LaAgSi2 [P21/m] | r2SCAN meta-GGA | D(EF) 0.33 per eV per atom
AuZn [I41/amd] | r2SCAN meta-GGA | D(EF) 0.18 per eV per atom
LaAuZn2In [I-4m2] | r2SCAN meta-GGA | D(EF) 0.68 per eV per atom
HfTa2Mo3 [P4/mmm] | r2SCAN meta-GGA | D(EF) 1.06 per eV per atom
Ca2MgIn2 [P4/mbm] | r2SCAN meta-GGA | D(EF) 0.55 per eV per atom
Y2PdCu [P2_1/m] | r2SCAN meta-GGA | D(EF) 0.55 per eV per atom
La8GeAs5 [I-4] | r²SCAN+rVV10 | D(EF) 1.04 per eV per atom
Sr3Ag2 [R-3] | r2SCAN meta-GGA | D(EF) 0.65 per eV per atom
Hf2V3Mo [R-3m] | r2SCAN meta-GGA | D(EF) 1.30 per eV per atom
LaPd4Sb2 [P4_2/mnm] | r2SCAN meta-GGA | D(EF) 0.51 per eV per atom
Ti2TaSn [Cmcm] | r2SCAN meta-GGA | D(EF) 0.86 per eV per atom
CaPtGa [P6_3/mmc] | r2SCAN meta-GGA | D(EF) 0.60 per eV per atom
SrPd2Al9 [I41/amd] | r2SCAN meta-GGA | D(EF) 0.39 per eV per atom
LaPtIn4 [Cmcm] | r2SCAN meta-GGA | D(EF) 0.31 per eV per atom
YPdAs [P6_3/mmc] | r2SCAN meta-GGA | D(EF) 0.26 per eV per atom
Ce4PaS10 [I4/m] | r2SCAN meta-GGA | D(EF) 0.70 per eV per atom
CaYPd4Ge2 [P-6m2] | r2SCAN meta-GGA | D(EF) 0.49 per eV per atom
TiNbAl2 [P4/mmm] | r2SCAN meta-GGA | D(EF) 0.52 per eV per atom
Sc2NiSi2 [C2/m] | r2SCAN meta-GGA | D(EF) 0.42 per eV per atom
ZrCoP [P6_3/mmc] | r2SCAN meta-GGA | D(EF) 0.62 per eV per atom
LaAg2SnSi [I4mm] | r2SCAN meta-GGA | D(EF) 0.24 per eV per atom
La2Pd3Al [P6_3/mmc] | r2SCAN meta-GGA | D(EF) 0.88 per eV per atom
Rh5Ga2As [Pbam] | r2SCAN meta-GGA | D(EF) 0.67 per eV per atom
Mg3Pd4Si [I4/mmm] | r2SCAN meta-GGA | D(EF) 0.39 per eV per atom